{"compound": "BaV6O11", "space_group": "P63/mmc", "method": "DFT-PBEsol", "remark": "in the listed cell's axes, as a mean over any domains of the calculated P6_3mc structure", "C11 [GPa]": 364, "C12 [GPa]": 161, "C13 [GPa]": 134, "C33 [GPa]": 243, "C44 [GPa]": 94.2, "C66 [GPa]": 102}
{"compound": "YZrTe", "space_group": "P4/nmm", "method": "MACE-MPA-0 (machine-learned potential)", "C11 [GPa]": 84.96, "C12 [GPa]": 96.57, "C13 [GPa]": 46.15, "C33 [GPa]": 109.5, "C44 [GPa]": 31.94}